First-principles data

With r2SCAN+rVV10, we obtain for a film of cubic Laves phase HfMo₂(110) on hexagonal NbN(101̄0) a work of separation of 4.04 J/m², a shortest distance across of 1.99 Å and a contact potential of -1.40 eV. With r2SCAN+rVV10, we obtain for a film of α2-Ti₃Al(0001) on orthorhombic BaTiO₃(100) (remark: this method failed a lab check: work of separation) a work of separation of 2.71 J/m². Calculations on P63mc InN(11-20) on F-43m LiAlGe(110) with r2SCAN+rVV10 yield a work of separation of 1.48 J/m², a shortest distance across of 1.84 Å and an interface dipole of 0.75 eV. With r2SCAN+rVV10, we obtain for a film of rhombohedral CuAlO₂(011̄2) on rhombohedral CuInO₂(112̄0) a work of separation of 1.02 J/m², a shortest distance across of 1.85 Å and an interface dipole of 0.730 eV. Calculations on a film of cubic LaAlO₃(110) on rhombohedral ZnSnF₆(011̄2) with r2SCAN+rVV10 yield a work of separation of 1.41 J/m², a shortest distance across of 1.89 Å and an interface dipole of -1.52 eV. Calculations on a film of hexagonal MoSe₂(0001) on trigonal BaMg₂Sb₂(0001) with r2SCAN+rVV10 yield a work of separation of 0.40 J/m², a shortest distance across of 2.93 Å and an interface dipole of 0.09 eV. Calculations on a film of δ-Ni₂Si(100) on α-W(100) with r2SCAN+rVV10 yield a work of separation of 5.52 J/m², a shortest distance across of 2.42 Å and a contact potential of 0.319 eV. Calculations on a film of hexagonal V₂AlC(0001) on tetragonal AgTaF₆(001) with r2SCAN+rVV10 (remark: this method failed a lab check: work of separation) yield a work of separation of 1.57 J/m². Calculations on a film of rock-salt KF(100) on tetragonal ZrO₂(100), fit 2 with r2SCAN+rVV10 yield a work of separation of 0.741 J/m², a shortest distance across of 2.13 Å and an interface dipole of -2.06 eV. With r2SCAN+rVV10, we obtain for I4/mmm Li2CN2(101) on Pnma Ca2Si(100) a work of separation of 0.750 J/m², a shortest distance across of 2.37 Å and an interface dipole of -0.284 eV. With r2SCAN+rVV10, we obtain for a film of trigonal SrMg₂Sb₂(101̄1) on scheelite-type HfGeO₄(103) a work of separation of 2.16 J/m², a shortest distance across of 1.96 Å and an interface dipole of -2.12 eV. Calculations on a film of cubic LaSe(100) on rhombohedral BaSiF₆(101̄0) with r2SCAN+rVV10 (remark: this method failed a lab check: work of separation) yield a work of separation of 0.320 J/m².